First-principles data

Within r2SCAN, LiSnSb (F-43m) (wavelength: 250, thickness: 10) is found to have a CIELAB red–green component of 0.00, a b* value of 1, a CIE 1976 a,b chroma of 1, a solar absorptance αs (flat surface) of 13 %, a light transmittance τv for a 10-nm-thick layer of 20 % and a hyperbolic bandwidth of 0.00 eV. tetragonal O5Sr2Ti2 (#131) (wavelength: 633, thickness: 10) was studied in r2SCAN, where its CIELAB red–green component equals 6, its b* value equals -12, its CIE 1976 a,b chroma equals 14, its solar absorptance αs (flat surface) equals 67 %, its visible light transmittance of a film 10 nm thick equals 94 % and its hyperbolic bandwidth equals 0.52 eV. Within r2SCAN+rVV10, monoclinic HfSc2Se4 (#11) (wavelength: 633, thickness: 200) is found to have a CIELAB red–green component of 2, a b* value of -11, a CIE 1976 a,b chroma of 11, a solar absorptance αs (flat surface) of 63 %, a visible light transmittance of a film 200 nm thick of 3 % and a hyperbolic bandwidth of 0.00 eV. Within r2SCAN, tetragonal B2CsOs2 (#139) (wavelength: 633, thickness: 10) is found to have a CIELAB red–green component of -3, a b* value of -3, a CIE 1976 a,b chroma of 4, a solar absorptance αs (flat surface) of 66 %, a visible light transmittance of a film 10 nm thick of 57 % and a hyperbolic bandwidth of 0.88 eV. cubic CaN2Ta (#227) (wavelength: 555, thickness: 200) was studied in PBEsol, where its CIELAB red–green component equals 19, its b* value equals -11, its CIE 1976 a,b chroma equals 22, its solar absorptance αs (flat surface) equals 50 %, its visible light transmittance of a film 200 nm thick equals 3 % and its hyperbolic bandwidth equals 0.00 eV. Within PBEsol, BaN6 (P63/m) (wavelength: 800, thickness: 10) is found to have a CIELAB red–green component of -42, a b* value of 57, a CIE 1976 a,b chroma of 71, a solar absorptance αs (flat surface) of 54 %, a visible light transmittance of a film 10 nm thick of 90 % and a hyperbolic bandwidth of 0.30 eV. Within r2SCAN, rhombohedral Cu4Li2Na2S5 (#166) (wavelength: 800, thickness: 10) is found to have a CIELAB red–green component of 25, a b* value of -4, a CIE 1976 a,b chroma of 25, a solar absorptance αs (flat surface) of 59 %, a visible light transmittance of a film 10 nm thick of 94 % and a hyperbolic bandwidth of 1.43 eV. hexagonal CaHg2Li3 (#191) (wavelength: 555, thickness: 10) was studied in PBEsol, where its CIELAB red–green component equals -2, its b* value equals 8, its CIE 1976 a,b chroma equals 8, its solar absorptance αs (flat surface) equals 24 %, its visible light transmittance of a film 10 nm thick equals 45 % and its hyperbolic bandwidth equals 0.00 eV. tetragonal Ba2HgSr2 (#139) (wavelength: 555, thickness: 10) was studied in PBEsol, where its CIELAB red–green component equals 3, its b* value equals -1, its CIE 1976 a,b chroma equals 4, its solar absorptance αs (flat surface) equals 37 %, its visible light transmittance of a film 10 nm thick equals 46 % and its hyperbolic bandwidth equals 0.00 eV. Within r2SCAN, K2Pd3IrTe4 (P-4m2) (wavelength: 633, thickness: 10) is found to have a CIELAB red–green component of 0.00, a b* value of -4, a CIE 1976 a,b chroma of 4, a solar absorptance αs (flat surface) of 50 %, a visible light transmittance of a film 10 nm thick of 68 % and a hyperbolic bandwidth of 0.00 eV.